First-principles data

With DFT (r2SCAN), we obtain for Hf8NiGe3 in P422 a unit cell volume of 225.8 Å³, a number of atoms in the cell of 12 and a volume per atom of 18.81 Å³.

With DFT (LDA), we obtain for PtPd3Ge2Si2 in #8 a unit cell volume (Z = 4) of 478.4 Å³.

Calculations on Cu6CaO8 in #225 with DFT (r2SCAN) yield a unit cell volume (Z = 4) of 767.4 Å³.

With DFT (r2SCAN), we obtain for CrTaTi in #74 a unit cell volume of 189.1 Å³ and a number of atoms in the cell of 12.

Calculations on Bi2Zn2TlK in #164 with SCAN yield a unit cell volume of 188.9 Å³ and a number of formula units Z of 1.

Calculations on cubic perovskite TiSrO3 with LDA+U yield a unit cell volume (Z = 1) of 57.81 Å³ and a volume per atom of 11.56 Å³.

With hybrid DFT (HSE06), we obtain for Ta2Ba4O9 in #15 a unit cell volume of 1003 Å³ and a number of formula units Z of 4.

With DFT (r2SCAN), we obtain for Pd3Fe2Na in #191 a unit cell volume (Z = 1) of 103.1 Å³.

With PET-OMAD-S (machine-learned potential), we obtain for B2 ScIr in Pm-3m a unit cell volume of 32.41 Å³ and a number of atoms in the cell of 2.

Calculations on Bi2TaTi in #8 with r2SCAN+rVV10 yield a unit cell volume (160 atoms) of 3598 Å³.

Calculations on HfPuH4 in #123 with DFT (r2SCAN) yield a unit cell volume of 62.04 Å³ and a number of formula units Z of 1.

Calculations on GaCr in #227 with HISS yield a unit cell volume of 257.9 Å³ and a number of formula units Z of 8.

With SevenNet-0+D3(BJ) (machine-learned potential), we obtain for wolframite-type NbScO4 a unit cell volume of 142.1 Å³, a number of formula units Z of 2 and a volume per atom of 11.85 Å³.

Calculations on B3N2Sb in #119 with DFT (PBEsol) yield a unit cell volume of 116.9 Å³, a number of atoms in the cell of 12 and a volume per atom of 9.741 Å³.

Calculations on Sn6NiCo in #148 with DFT (r2SCAN) yield a unit cell volume (hexagonal axes) of 544.4 Å³ and a number of atoms in the cell of 24.

With r2SCANh, we obtain for TiO2 in #5 a unit cell volume of 384.9 Å³ and a number of formula units Z of 10.

With DFT (PBEsol), we obtain for YLa2 in #63 a unit cell volume of 790.3 Å³, a number of atoms in the cell of 24 and a volume per atom of 32.93 Å³.

With SevenNet-l3i5 (machine-learned potential), we obtain for Ti3Ga4 in Immm a unit cell volume of 229.0 Å³ and a number of atoms in the cell of 14.

With r2SCAN+rVV10, we obtain for Al3FeZnCu2Te8 in #113 a unit cell volume of 849.0 Å³ and a number of formula units Z of 2.

Calculations on Al12Sr8O21Te2 in #1 with DFT (r2SCAN) yield a unit cell volume of 807.1 Å³ and a number of formula units Z of 1.

Calculations on orthorhombic VInO4 with SCAN+rVV10 yield a unit cell volume (Z = 4) of 320.6 Å³.

Calculations on HgKSb in #194 with DFT (PBEsol) yield a unit cell volume (6 atoms) of 203.3 Å³ and a volume per atom of 33.89 Å³.

Calculations on RhLi3O3 in #8 with DFT (r2SCAN) yield a unit cell volume (28 atoms) of 247.0 Å³.

Calculations on Sc4Ra3O9 in #166 with DFT (r2SCAN) yield a unit cell volume (hexagonal axes, Z = 3) of 712.8 Å³.

With SOGGA, we obtain for RuB in P-6m2 a unit cell volume of 19.68 Å³ and a number of atoms in the cell of 2.

With DFT (r2SCAN), we obtain for Hg2CaCl6 in #162 a unit cell volume (Z = 1) of 238.9 Å³.

Calculations on CsCl-type AlCo with optB88-vdW yield a unit cell volume (2 atoms) of 22.83 Å³.

Calculations on GaCuO2 in #160 with SevenNet-l3i5 (machine-learned potential) yield a unit cell volume (hexagonal axes, 12 atoms) of 148.7 Å³.

With r2SCAN+U+rVV10, we obtain for 2H-AlCuO2 in #194 a unit cell volume (Z = 2) of 78.56 Å³.

With r2SCAN+U, we obtain for CrCuF6 in #2 a unit cell volume (8 atoms) of 93.84 Å³.

With TM, we obtain for BiY2O2 in #139 a unit cell volume (Z = 2) of 198.5 Å³.

Calculations on Al3Ga2Ti in #115 with HISS yield a unit cell volume of 99.50 Å³ and a number of formula units Z of 1.